GeBiSbTe4 (R3m), sheet, 1 layer by r2SCAN+rVV10 → energy of cleavage 0.31 J/m²
ordered WS1.5Se0.5 (Pm), two-dimensional structure, 1L by PBE+D3(BJ) → energy of cleavage 0.56 J/m²
Hf2TiS6 (C2/m), two-dimensional structure, 2-layer slab by PET-OMat-S+D3(BJ) (machine-learned potential) → energy of cleavage 0.44 J/m²
orthorhombic SiP (Cmc21), two-dimensional structure, 2-layer slab by MACE-MPA-0+D3(BJ) (machine-learned potential) → energy of cleavage 0.49 J/m²
ordered In0.5Ga0.5S (R3m), two-dimensional structure, 1L by PBE+D3(BJ) → energy of cleavage 0.30 J/m²
GeSSe (P3m1), two-dimensional structure, 4-layer slab by CHGNet 0.3.0+D3(BJ) (machine-learned potential) → energy of cleavage 0.42 J/m²
γ-GaSe (R3m), two-dimensional structure, 1L by DFT-LDA → energy of cleavage 0.15 J/m²
Bi2Sb2STe5 (Pm), sheet, 2 layers by MACE-MPA-0+D3(BJ) (machine-learned potential) → energy of cleavage 0.42 J/m²
NbO2 (P63/mmc), two-dimensional structure, 2-layer slab by DFT-LDA → energy of cleavage 0.12 J/m²
VSnS4 (P2/m), sheet, 2 layers by PBE+D3(BJ) → energy of cleavage 0.43 J/m²
ZrSSe (P3m1), sheet, 3 layers by PET-MAD-S 1.6+D3(BJ) (machine-learned potential) → energy of cleavage 0.36 J/m²
1T-HfSe2 (P-3m1), sheet, 2 layers by PET-OMat-S+D3(BJ) (machine-learned potential) → energy of cleavage 0.44 J/m²
SnGeS2Se2 (Pm), sheet, 3 layers by PBE+D3(BJ) → energy of cleavage 0.37 J/m²
WSTe (R3m), two-dimensional structure, 1L by PBE+D3(BJ) → energy of cleavage 0.67 J/m²
ordered SnS0.5Se1.5 (Cm), two-dimensional structure, 2-layer slab by PBE+D3(BJ) → energy of cleavage 0.36 J/m²
WMoSe4 (Pmmn), sheet, 5 layers by r2SCAN+D3(BJ)-ATM → energy of cleavage 0.33 J/m²